Formula	Symmetry	Theory	Remark	Result
CoTaTi	#70	DFT-PBE	-	magnetic moment per formula unit 0.00 μB
TiOBr	Pmmn	r²SCAN+D3	in its own antiferromagnetic order	net magnetic moment 0.00 μB per formula unit
Al2O11Sn4	#2	r²SCAN+rVV10	-	magnetic moment 0.00 μB per formula unit
α-LiAlO2	R-3m	DFT-HSE06	-	magnetic moment 0.00 μB per formula unit
tausonite (O3SrTi)	-	DFT-r2SCAN	-	total spin moment per formula unit 0.00 μB
CeRu5Al4	R-3m	DFT-r2SCAN	-	total magnetic moment per formula unit 0.00 μB
BaO6PtRu	#149	DFT-PBEsol	-	net moment per formula unit 2.00 μB
Mg2STe	#160	r²SCAN+rVV10	-	magnetic moment per formula unit 0.00 μB
CuGa3Sr2	#69	DFT-r2SCAN	-	net magnetic moment 0.00 μB/formula unit
kesterite-type Cu2Se4SnZn	-	r²SCAN+rVV10	-	net moment 0.00 μB/formula unit
AlFePt	#194	DFT-r2SCAN	-	total magnetic moment per formula unit 3.01 μB
rhabdophane-type O4PY	-	DFT-r2SCAN	-	total magnetic moment 0.00 μB per formula unit
N4Ta3	#63	DFT-r2SCAN	-	magnetic moment 0.00 μB per formula unit
Ni4P4U3	#71	DFT-r2SCAN	-	total spin moment 0.00 μB/formula unit
HfI6Tl2	#225	HSEsol	-	net moment 0.00 μB/formula unit
CuS2Y	#156	DFT-r2SCAN	-	total magnetic moment 0.00 μB per formula unit
As7CGeIn7S32	#1	DFT-r2SCAN	-	net magnetisation per formula unit 0.00 Bohr magnetons
Cl3TlV	#194	r²SCAN+rVV10	-	total magnetic moment 0.00 μB per formula unit
AgV2Sb3	P-4m2	DFT-r2SCAN	another spin order may be lower	total magnetic moment 2.30 μB/formula unit
Hf2N4Zr	#63	DFT-r2SCAN	-	magnetic moment 0.00 μB/formula unit
AlB3Mn2V2	#194	DFT-PBE	another spin order may be lower	net moment 3.08 μB/formula unit
CaAg3Ti4O12	Im-3	DFT-r2SCAN	-	net magnetic moment 0.00 μB per formula unit
BiOI	R-3m	r²SCAN+rVV10	-	total spin moment 0.00 μB per formula unit
Al3Mn2Th	#191	DFT-r2SCAN	-	magnetic moment per formula unit 6.70 μB
Na4Se4Si	#114	r²SCAN+rVV10	-	magnetic moment per formula unit 0.00 μB
rhombohedral CrLaO3	-	DFT-r2SCAN	-	net magnetic moment 0.00 μB per formula unit
CsTlF2	Pmmn	r²SCAN+rVV10	-	net moment per formula unit 0.00 μB
Cu2S4W	#121	DFT-HSE06	-	net magnetic moment 0.00 μB per formula unit
B2Mn2Rh	#65	DFT-r2SCAN	another spin order may be lower	total spin moment per formula unit 6.64 μB
S2Sn	#14	HSE06+D3	-	total magnetic moment per formula unit 0.00 μB
CoZnGa	Pmmm	DFT-r2SCAN	-	net magnetic moment 0.00 μB per formula unit
RbFeMo2O8	P-3m1	BEEF-vdW	in its own antiferromagnetic order	magnetic moment 0.00 μB per formula unit